Crystal	Method	Unit cell volume (hexagonal axes) [Å³]	Number of formula units Z
γ-gallium(II) selenide	rev-vdW-DF2	298.9	6